Simulation summary

Au3W (space group Pmmn) by DFT (r2SCAN) => unit cell volume 135.2 Å³, number of formula units Z 2
GaInN2 (space group P-4m2) by DFT (PBE) => unit cell volume 55.25 Å³, number of formula units Z 1
Zr4S5O3 (space group Pm) by r²SCAN+D3(BJ)-ATM => unit cell volume (12 atoms) 222.2 Å³, volume per atom 18.52 Å³
NbRb2I5Cl (space group I4mm) by r²SCAN+rVV10 => unit cell volume 701.8 Å³, number of formula units Z 2, volume per atom 38.99 Å³
Sn4NiAu3 (space group P2/m) by PET-OMat-S (machine-learned potential) => unit cell volume 176.3 Å³, number of atoms in the cell 8
TiCu4SiSe2Te4 (space group Cm) by DFT (PBEsol) => unit cell volume (Z = 2) 535.2 Å³, volume per atom 22.30 Å³
cubic potassium bismuthide by DFT-LDA => unit cell volume 581.0 Å³, number of atoms in the cell 16
Sn8BeLa16Ca7O48 (space group P1) by hybrid DFT (HSE06) => unit cell volume (80 atoms) 1142 Å³
Sr2CaGeO (space group P4/mmm) by DFT (r2SCAN) => unit cell volume (5 atoms) 120.5 Å³
Be3Nb2 (space group Fdd2) by DFT (r2SCAN) => unit cell volume 488.4 Å³, number of formula units Z 8
Ga2Sc2YN5 (space group Imm2) by DFT-LDA => unit cell volume (Z = 2) 219.5 Å³
TaZrSr2O6 (space group C2/m) by DFT (r2SCAN) => unit cell volume (Z = 2) 270.2 Å³, volume per atom 13.51 Å³
Pt3V2 (space group I4/mmm) by optB86b-vdW => unit cell volume (10 atoms) 143.0 Å³
Ni2CoSi6 (space group P-3m1) by rVV10 => unit cell volume 120.3 Å³, number of atoms in the cell 9, volume per atom 13.37 Å³
InGeS3 (space group P-31m) by r²SCAN+D3(BJ) => unit cell volume (10 atoms) 224.0 Å³
RhBaSi (space group P4/nmm) by optB86b-vdW => unit cell volume 162.3 Å³, number of formula units Z 2